PBEsol+DMFT predicts that CrMn2Ni (space group Fm-3m) (+1.2% biaxial strain in the (001) plane) has an electronic specific heat coefficient of 60.12 mJ/(mol K²).
r2SCAN meta-GGA predicts that LaTiPt2Cu (space group I-4m2, #119) has a hull distance of 106 meV per atom, an atomization energy per atom of 5.59 eV atom⁻¹, a total density of states (TDOS) at EF of 0.79 per eV per atom, a γ_bare of 9.25 mJ/(mol K²), a density ρ of 11.01 g/cm3 and a DFT+SOC formation energy of -0.802 eV atom⁻¹.